Calculations on Be<sub>2</sub>In<sub>3</sub>Al<sub>2</sub>Si<sub>2</sub>N<sub>9</sub> (space group Pna2<sub>1</sub>) with HSEsol yield a theoretical minimum vertical gap between the valence and conduction bands of 3.98 eV, a theoretical SOC-corrected band gap of 3.89 eV, a crystallographic density D<sub>x</sub> of 5.24 g/cc and an energy relative to competing phases of 42 meV/atom.